First-principles data

1. tetragonal K2NiCl5 in I4mm: HISS net magnetic moment 1.00 μB/formula unit